Calculated properties

At the r²SCAN level, α-MoB2 (P6/mmm) shows a conventional cell volume of 26.19 Å³ and a number of formula units Z of 1.
According to TM, Nb2W4C3N3 (P3m1) has a conventional cell volume of 127.0 Å³ and a number of atoms in the cell of 12.
According to PBE, cubic LiH (No. 220) has a conventional cell volume of 232.8 Å³ and a number of formula units Z of 12.
At the PET-MAD-S 1.6 (machine-learned potential) level, orthorhombic MgZn2Se3 (No. 31) shows a conventional cell volume (Z = 2) of 286.5 Å³.
According to PBEsol, monoclinic Ga6P2As3Sb (No. 8) has a conventional cell volume (24 atoms) of 543.9 Å³.
At the PBEsol+U level, orthorhombic PbTiO3 (No. 38) shows a conventional cell volume (Z = 2) of 123.1 Å³ and a volume per atom of 12.31 Å³.
At the r²SCAN level, UO3 (Pm-3m) shows a conventional cell volume of 70.96 Å³, a number of formula units Z of 1 and a volume per atom of 17.74 Å³.
According to MS0, CsCl-type LaP has a conventional cell volume of 48.26 Å³ and a number of atoms in the cell of 2.